Simulation summary

GaZr₅S₈ in C2/m | r²SCAN | elastic constant (C46) 5.7 GPa
AgBiP₂Se₆ in R3̄ | r²SCAN+rVV10 | elastic constant (C15) 5.5 GPa
BaSr(CO₃)₂ in C2/c | r²SCAN | elastic constant (C46) 2.7 GPa
Sc₃Au₄Al₇ in C2/m | r²SCAN | elastic constant (C46) -3.1 GPa
C5H10CuO6 in P21 | r²SCAN+rVV10 | elastic constant (C11) 68.7 GPa | elastic constant (C12) 20.4 GPa | elastic constant (C13) 16.8 GPa | elastic constant (C22) 32.4 GPa | elastic constant (C23) 15.2 GPa | elastic constant (C33) 46.5 GPa
CaY₂ZrO₆ in R3 | r²SCAN | elastic constant (C11) 263 GPa | elastic constant (C12) 130 GPa | elastic constant (C13) 85.3 GPa | elastic constant (C33) 179 GPa | elastic constant (C44) 64.6 GPa | elastic constant (C14) 8.7 GPa
La₄N₂Te₂S in C2/m | r²SCAN+rVV10 | elastic constant (C44) 21.1 GPa | elastic constant (C55) 25.8 GPa | elastic constant (C66) 43.4 GPa | elastic constant (C15) -1.1 GPa | elastic constant (C25) -5.8 GPa | elastic constant (C35) 2.7 GPa
PtAgAu in C2/m | r²SCAN | elastic constant (C46) -12.4 GPa
LaHfGe₃ in P6₃/mmc | r²SCAN | elastic constant (C11) 194 GPa | elastic constant (C12) 62.3 GPa | elastic constant (C13) 49.3 GPa | elastic constant (C33) 163 GPa | elastic constant (C44) 57.9 GPa
C₅H₁₂CdCl₃N in Cc | r²SCAN+rVV10 | elastic constant (C46) -1.1 GPa
AgSbO3 in C2/m | r²SCAN | elastic constant (C44) 4.5 GPa | elastic constant (C55) 15.0 GPa | elastic constant (C66) 46.0 GPa | elastic constant (C15) 4.3 GPa | elastic constant (C25) -8.0 GPa | elastic constant (C35) -15.2 GPa
ZrGeSi in Cmcm | r²SCAN | elastic constant (C44) 90.6 GPa | elastic constant (C55) 119 GPa | elastic constant (C66) 94.3 GPa